We ran r²SCAN+U on CrAlLi2O4 (#166) and found that its unit cell volume (hexagonal axes, 24 atoms) is 202.1 Å³ and its volume per atom is 8.420 Å³.
When InAgAu2 (#25) is calculated with PBEsol, the unit cell volume (4 atoms) is 72.30 Å³ and the volume per atom is 18.08 Å³.
When PdZr2 (#227) is calculated with r²SCAN+rVV10, the unit cell volume (Z = 32) is 1949 Å³ and the volume per atom is 20.30 Å³.
When InAu3Mg5 (#193) is calculated with r2SCAN, the unit cell volume (Z = 2) is 341.5 Å³.